Computed values

Compound	Symmetry	System	Method	Remark	Result	measured
TiMnCoGa	#47	-	r²SCAN	-	energy of formation -0.30 eV per atom	-
ordered Si₀.₅Sn₀.₅	#186	(0001) plane strained biaxially by +2%	r²SCAN	without LO-TO splitting	top optical phonon 341 cm⁻¹	-
Imma BaAg₂(011)/Pnma GdGaO₃(001) junction	-	-	r2SCAN+rVV10	-	shortest distance across 2.50 Å; interface dipole -0.94 eV	-
TiNiSi₃	#65	-	HSE06	-	calculated band gap 0.00 eV	-
Cs₂SrS₂O₈	#166	-	TASK	-	mean electron mass 0.51 electron masses	-
NpPtSb	#216	-	r²SCAN	-	sizes of spin moments (with spin-orbit coupling, Np) 3.44 μB	-
Cs-I	-	-	MS2	from a calculation that gave no moduli	elastic constant C44 1.4 GPa; elastic constant C66 1.4 GPa	C44 1.48 GPa (bcc, single crystal, 78 K)
Sr₃ZnIn₂	#65	-	r²SCAN	-	field gradient Vzz (Zn) -1.36 ×10²¹ V/m²; field gradient's asymmetry (Zn) 0.53; quadrupole coupling size (Zn) 4.02 MHz; highest NQR line (Zn) 1.15 MHz; field gradient Vzz (In) 1.03 ×10²¹ V/m²; field gradient's asymmetry (In) 0.46	-
ordered Hf₀.₂₅Ti₀.₇₅Zn₂	#156	-	r²SCAN	-	net moment 0.43 μB per atom	-
TaMoNiPt	#47	-	HSE06	-	lowest optical phonon at the zone centre (negative if imaginary) 115.0 cm⁻¹	-
Ce₂Fe₃CoP₄	#21	-	optB86b-vdW	doubtful: it includes the strain energy of another functional's geometry	energy of formation -1.03 eV per atom	-
amorphous HfAlOxNy (Hf:Al = 57:43, O:N = 78:22)	-	-	r2SCAN+rVV10	a learned potential made the glass	harmonic heat capacity (100 K) 0.126 J/(g K); harmonic heat capacity (150 K) 0.196 J/(g K); harmonic heat capacity (200 K) 0.254 J/(g K); harmonic heat capacity (250 K) 0.300 J/(g K); harmonic heat capacity (300 K) 0.335 J/(g K); harmonic heat capacity (400 K) 0.382 J/(g K)	-
Pd₂Sn	#62	-	r²SCAN	-	states at the Fermi level 0.36 per eV per atom	-
TlMnBr₂Cl	#123	-	r2SCAN+U+rVV10	-	field gradient Vzz (Br) 16.7 ×10²¹ V/m²; field gradient's asymmetry (Br) 0.15; quadrupole coupling size (Br) 124 MHz; highest NQR line (Br) 62.4 MHz; field gradient Vzz (Cl) 10.4 ×10²¹ V/m²; field gradient's asymmetry (Cl) 0.00	-
Ta₃Mo₃C₅N	#3	-	PBEsol	-	volume 10.6 Å³ per atom	-
Hf8Zr3	R-3m	-	r²SCAN	-	states at the Fermi level per eV per atom of its element (Hf 5d) 1.12; states at the Fermi level per eV per atom of its element (Zr 4d) 1.20	-